Computed values

* monoclinic K2PbH2S3 (space group No. 8): r2SCAN+rVV10 calculated band gap 2.34 eV
* GeZrO4 (space group P-4m2), on the lattice of HfZrO4: vdW-DF-cx calculated band gap 0.21 eV